Calculations on LaCu2Sb2 (Cmcm, no. 63) with r2SCAN+rVV10 yield a magnetic moment of 0.00 μB/formula unit.
With r2SCAN meta-GGA, we obtain for CdIn4P4S (R3m) a total spin moment of 0.00 μB/formula unit.